First-principles data

According to r²SCAN, orthorhombic AsSe4Th5 (Immm) has a magnetic moment of 0.00 μB/formula unit.
According to r²SCAN, monoclinic lithium iron vanadium oxide (Li2FeVO4) (Cm) has a total spin moment per formula unit of 0.00 μB.
According to r²SCAN, orthorhombic intermetallic Mn5Co6Al (Cmmm) has a net moment per formula unit of 20.02 μB.
At the r²SCAN level, tetragonal intermetallic OsPtAl2 (P4/mmm) shows a magnetic moment per formula unit of 0.00 μB.
At the r²SCAN+rVV10 level, Ca3BiF4 (P4/mmm) shows a total moment μ_tot of 0.00 μB per formula unit.
According to r²SCAN+rVV10, trigonal bismuth selenide (Bi8Se) (P-3m1) has a net magnetic moment of 0.00 μB per formula unit.
According to HSE, Sr2AlAsO6 (Fm-3m) has a total moment μ_tot of 0.00 μB per formula unit.
At the HSE level, rhombohedral lithium magnesium niobium oxide (Li2MgNb4O8) (R-3m) shows a magnetic moment of 0.00 μB/formula unit.
According to HSE, trigonal BaGeO6Te (P312) has a total magnetic moment per formula unit of 0.00 μB.
At the r²SCAN+rVV10 level, monoclinic Cl2NbS2 (C2/m) shows a net moment per formula unit of 0.00 μB.
According to r²SCAN+U, monoclinic FeO4P has a net moment per formula unit of 0.00 μB.
At the r²SCAN level, orthorhombic cobalt gallium germanide (CoGaGe) (Pnma) shows a magnetic moment of 0.00 μB per formula unit.
According to r²SCAN, rhombohedral Br3Cl3Cs4Ge (R3c) has a total magnetic moment of 0.00 μB per formula unit.
At the PBE+U level, Eu4PdGa12 (Im-3m) shows a magnetic moment per formula unit of 0.00 μB.
At the r²SCAN level, hexagonal titanium niobium zinc boride (Ti2NbZnB4) (P-6m2) shows a total magnetic moment of 0.00 μB per formula unit.
According to GGA-PBEsol, Ba3Mn2O8 (R-3m) (remark: other calculations of this phase find no net moment) has a magnetic moment of 4.00 μB/formula unit.
According to r²SCAN+rVV10, triclinic Ag2Br8IK (P-1) has a total magnetic moment per formula unit of 0.00 μB.
At the r²SCAN level, tetragonal protactinium nickel carbide (PaNiC2) (P4/nmm) shows a magnetic moment of 0.00 μB/formula unit.
At the GGA-PBE level, trigonal copper zinc telluride (CuZnTe2) (P3m1) shows a net moment of 0.00 μB/formula unit.
At the r²SCAN level, orthorhombic zinc tungsten nitride (ZnW2N4) (Pmn2_1) shows a magnetic moment per formula unit of 0.00 μB.
According to r²SCAN, tetragonal intermetallic Pd6TlBi (P4/mmm) has a magnetic moment of 0.00 μB per formula unit.
At the r²SCAN+rVV10 level, MgPo (Fm-3m) shows a total magnetic moment of 0.00 μB per formula unit.
At the r²SCAN+rVV10 level, Hg3Sb2S6 (C2/m) shows a net moment of 0.00 μB/formula unit.
According to r²SCAN, tetragonal beryllium manganese selenide (Be3MnSe4) (I-42m) has a total magnetic moment of 0.00 μB/formula unit.
At the r²SCAN+D4 level, trigonal Bi2Ge2S5 (P-3m1) shows a total spin moment per formula unit of 0.00 μB.
At the r²SCAN+U level, CoSb2O4 (P42/mbc) shows a total spin moment of 0.00 μB per formula unit.
At the r²SCAN level, tetragonal intermetallic NiIrGa2 (P4/mmm) shows a total magnetic moment of 0.00 μB per formula unit.
At the AM05 level, NiCo (Pm-3m) shows a magnetic moment of 2.27 μB per formula unit.
According to r²SCAN+rVV10, monoclinic palladium gold oxide (PdAuO2) (P2/m) has a total magnetic moment per formula unit of 0.00 μB.
According to r²SCAN+U, tetragonal zinc aluminum chromium oxide (ZnAlCrO4) (P-4m2) has a total magnetic moment of 0.00 μB per formula unit.
At the HSEsol level, orthorhombic yttrium vanadium oxide (YVO3) (Pnma) shows a magnetic moment of 0.00 μB/formula unit.
At the GGA-PBEsol level, tetragonal Fe2Ga2Ir2VZr (P-4m2) (remark: another spin order may be lower) shows a net moment of 0.94 μB/formula unit.